Calculated properties

With rVV10, we obtain for monoclinic Sb4S4I3Cl (Cm) a volume of the conventional unit cell of 738.8 Å³ and a number of atoms in the cell of 24.
With LAK, we obtain for tetragonal GeHfO3 (P4mm) a volume of the conventional unit cell of 69.76 Å³ and a number of formula units Z of 1.